First-principles data

[isotropic Eliashberg theory in r²SCAN] La3NiGa10 (Pmmm): isotropic Eliashberg Tc (r2SCAN, SOC-corrected where applicable) = 0.4 K
[isotropic Eliashberg theory in r²SCAN] Sc2In2N (R-3m): isotropic Eliashberg Tc (r2SCAN, SOC-corrected where applicable) = 0.8 K